{"formula": "triiron aluminide", "sg": "Pm-3n, No. 223", "xc": "DFT-r2SCAN", "average Fe Bader charge [e]": -0.45, "average Al Bader charge [e]": 1.34}
{"formula": "Mg2Ni12P7", "sg": "P-3, No. 147", "xc": "DFT-r2SCAN", "average Mg Bader charge [e]": 1.69, "average Ni Bader charge [e]": 0.10, "average P Bader charge [e]": -0.66}
{"formula": "KInCl2", "sg": "P4/mmm, No. 123", "xc": "r2SCAN+rVV10", "average K Bader charge [e]": 0.86, "average In Bader charge [e]": 0.76, "average Cl Bader charge [e]": -0.81}
{"formula": "C22H30O6S2", "sg": "P-1", "xc": "r2SCAN+rVV10", "average C Bader charge [e]": 0.07, "average H Bader charge [e]": 0.03, "average O Bader charge [e]": -1.29, "average S Bader charge [e]": 2.66}
{"formula": "Ag4In", "sg": "I4/m, No. 87", "xc": "DFT-r2SCAN", "average Ag Bader charge [e]": -0.11, "average In Bader charge [e]": 0.44}
{"formula": "ordered Rb0.5Na0.5InI3", "sg": "R3, No. 146", "xc": "r2SCAN+rVV10", "average Rb Bader charge [e]": 0.84, "average Na Bader charge [e]": 0.88, "average In Bader charge [e]": 0.93, "average I Bader charge [e]": -0.60}
{"formula": "BiCuNpO6", "sg": "Cc", "xc": "r2SCAN+U", "average Bi Bader charge [e]": 2.11, "average Cu Bader charge [e]": 1.24, "average Np Bader charge [e]": 2.91, "average O Bader charge [e]": -1.04}
{"formula": "Ti3Ni4Ga", "sg": "P4/mmm, No. 123", "xc": "DFT-r2SCAN", "average Ti Bader charge [e]": 1.37, "average Ni Bader charge [e]": -1.02, "average Ga Bader charge [e]": -0.03}
{"formula": "Nb4InC3", "sg": "P6_3/mmc, No. 194", "xc": "DFT-r2SCAN", "average Nb Bader charge [e]": 1.51, "average In Bader charge [e]": -0.49, "average C Bader charge [e]": -1.85}
{"formula": "Sr3Pt2Au", "sg": "Cmmm", "xc": "DFT-r2SCAN", "average Sr Bader charge [e]": 1.36, "average Pt Bader charge [e]": -1.48, "average Au Bader charge [e]": -1.12}
{"formula": "TlYSeS", "sg": "P6_3mc, No. 186", "xc": "r2SCAN+rVV10", "average Tl Bader charge [e]": 0.59, "average Y Bader charge [e]": 1.99, "average Se Bader charge [e]": -1.25, "average S Bader charge [e]": -1.33}
{"formula": "Li2V3Si3O10", "sg": "C2/c, No. 15", "xc": "r2SCAN+U", "average Li Bader charge [e]": 0.91, "average V Bader charge [e]": 1.55, "average Si Bader charge [e]": 3.30, "average O Bader charge [e]": -1.64}
{"formula": "Y4Ir", "sg": "I4/m, No. 87", "xc": "DFT-r2SCAN", "average Y Bader charge [e]": 0.75, "average Ir Bader charge [e]": -3.01}
{"formula": "C14H8N2O8", "sg": "P-1, No. 2", "xc": "r2SCAN+rVV10", "average C Bader charge [e]": 0.72, "average H Bader charge [e]": 0.27, "average O Bader charge [e]": -1.21, "average N Bader charge [e]": -1.28}
{"formula": "HgCrCl3", "sg": "R-3, No. 148", "xc": "r2SCAN+U+rVV10", "average Hg Bader charge [e]": 0.06, "average Cr Bader charge [e]": 1.64, "average Cl Bader charge [e]": -0.57}
{"formula": "Ba3Ti3O6(BO3)2", "sg": "P-62m, No. 189", "xc": "DFT-r2SCAN", "average Ba Bader charge [e]": 1.63, "average Ti Bader charge [e]": 2.37, "average B Bader charge [e]": 2.39, "average O Bader charge [e]": -1.40}
{"formula": "Cs3NaMo2S8", "sg": "P-3m1", "xc": "r2SCAN+rVV10", "average Cs Bader charge [e]": 0.84, "average Na Bader charge [e]": 0.87, "average Mo Bader charge [e]": 1.65, "average S Bader charge [e]": -0.84}
{"formula": "CoBe12", "sg": "I4/mmm", "xc": "DFT-r2SCAN", "average Co Bader charge [e]": -0.56, "average Be Bader charge [e]": 1.21}
{"formula": "FrK2Br3", "sg": "P-3m1, No. 164", "xc": "r2SCAN+rVV10", "average Fr Bader charge [e]": 0.83, "average K Bader charge [e]": 0.84, "average Br Bader charge [e]": -0.84}
{"formula": "LaPdAl3", "sg": "Pnma", "xc": "DFT-r2SCAN", "average La Bader charge [e]": 1.24, "average Pd Bader charge [e]": -3.36, "average Al Bader charge [e]": 0.71}
{"formula": "Sr2InRhO5", "sg": "Cmc21", "xc": "DFT-r2SCAN", "average Sr Bader charge [e]": 1.59, "average In Bader charge [e]": 1.82, "average Rh Bader charge [e]": 1.22, "average O Bader charge [e]": -1.24}
{"formula": "Ti4WC4N", "sg": "R-3m, No. 166", "xc": "DFT-r2SCAN", "average Ti Bader charge [e]": 1.81, "average W Bader charge [e]": 1.76, "average C Bader charge [e]": -1.81, "average N Bader charge [e]": -1.76}
{"formula": "Sr2CoO2Br2", "sg": "I4/mmm, No. 139", "xc": "r2SCAN+U+rVV10", "average Sr Bader charge [e]": 1.57, "average Co Bader charge [e]": 1.25, "average O Bader charge [e]": -1.41, "average Br Bader charge [e]": -0.78}
{"formula": "BaAuI6", "sg": "P-1", "xc": "r2SCAN+rVV10", "average Ba Bader charge [e]": 1.52, "average Au Bader charge [e]": 0.14, "average I Bader charge [e]": -0.28}